[PBEsol] tetragonal HfVO4 (P-4m2): cell volume V = 59.87 Å³, number of formula units Z = 1, volume per atom = 9.978 Å³
[r2SCAN] CoSnCl2F4 (P-1) (remark: doubtful: it relaxed to a cell whose proportions differ from the given one's by over 8%): cell volume V = 146.7 Å³, number of formula units Z = 1, volume per atom = 18.34 Å³
[LDA] trigonal Ge3Sb4 (P31c): cell volume V = 833.6 Å³, number of formula units Z = 4
[PET-OMat-S (machine-learned potential)] cesium hexaiodostannate(IV) double perovskite: cell volume V = 1755 Å³, number of atoms in the cell = 36
[PBEsol] orthorhombic GaAl7Sb8 (Pmm2): cell volume V (16 atoms) = 468.0 Å³
[PBEsol] rhombohedral Cd2SeTe (R3m): cell volume V (hexagonal axes) = 373.9 Å³, number of atoms in the cell = 12
[PBEsol] orthorhombic BiSb3S3Te3 (Imm2): cell volume V (Z = 2) = 536.1 Å³
[r2SCAN] SmAcAl (Pnma): cell volume V = 384.4 Å³, number of formula units Z = 4
[r²SCAN+rVV10] tetragonal Cs2PaBr5F (I4mm): cell volume V (Z = 2) = 654.7 Å³, volume per atom = 36.37 Å³
[rev-vdW-DF2] trigonal Ge4S3SeTe4 (P3m1): cell volume V = 290.1 Å³, number of formula units Z = 1
[PBEsol] Mn2Fe2Ge2N (C2/m): cell volume V = 152.8 Å³, number of atoms in the cell = 14
[optB88-vdW] hexagonal CdZn2O3 (P6_3mc): cell volume V (Z = 2) = 161.5 Å³
[LDA] Pd5Se4 (P21/c): cell volume V (Z = 2) = 325.9 Å³
[r²SCAN+U] CaNi4O8 (R-3m): cell volume V (hexagonal axes, 39 atoms) = 464.9 Å³
[SevenNet-l3i5 (machine-learned potential)] cubic Ba2TiMnO6 (Fm-3m) (remark: not the ground state): cell volume V (Z = 4) = 514.8 Å³, volume per atom = 12.87 Å³
[HSE06+D3] tetragonal CuIn3As2Te2 (P-4m2): cell volume V = 225.1 Å³, number of formula units Z = 1
[r²SCAN+rVV10] triclinic HgZn4Te3Se2 (P1): cell volume V = 268.9 Å³, number of formula units Z = 1
[LDA] Ga2BiSbO8 (Immm): cell volume V (24 atoms) = 267.1 Å³, volume per atom = 11.13 Å³
[r2SCAN] TiGe2 (P6222): cell volume V = 142.1 Å³, number of formula units Z = 3
[PET-MAD-S 1.6 (machine-learned potential)] Hf2CSi (Pmmn): cell volume V (8 atoms) = 124.6 Å³, volume per atom = 15.58 Å³
[r2SCAN] orthorhombic Hg2AsF6 (Cmmm): cell volume V (18 atoms) = 378.7 Å³, volume per atom = 21.04 Å³
[PET-MAD-S 1.6 (machine-learned potential)] La3Y3Bi3Te2Se (Cm): cell volume V = 766.5 Å³, number of formula units Z = 2, volume per atom = 31.94 Å³
[PBEsol] hafnium zirconate (R-3m): cell volume V (hexagonal axes, 18 atoms) = 192.4 Å³
[r2SCAN] monoclinic K5Fe2P4 (C2): cell volume V = 624.6 Å³, number of atoms in the cell = 22
[LDA] NaPd2H (Fd-3m): cell volume V = 478.9 Å³, number of formula units Z = 8, volume per atom = 14.97 Å³
[r²SCAN+rVV10] monoclinic C10H22O4 (P2_1/c): cell volume V (Z = 2) = 529.9 Å³, volume per atom = 7.360 Å³
[SevenNet-0 (machine-learned potential)] Rb3TaTe4 (I-43m): cell volume V = 673.4 Å³, number of atoms in the cell = 16
[rigid-ion Morse (force field)] ZrTiO4 (Cm): cell volume V (24 atoms) = 329.4 Å³
[r²SCAN+U] monoclinic CaYNiF7 (P2_1): cell volume V = 500.0 Å³, number of formula units Z = 4
[SG4] tetragonal ZrTi2Si2 (P4/mbm): cell volume V = 159.1 Å³, number of atoms in the cell = 10
[PBE+D3(BJ)] ZrSSe (P3m1): cell volume V (3 atoms) = 68.82 Å³, volume per atom = 22.94 Å³
[r²SCAN+U] tetragonal Ni2InOF5 (I4_1md): cell volume V = 866.9 Å³, number of atoms in the cell = 72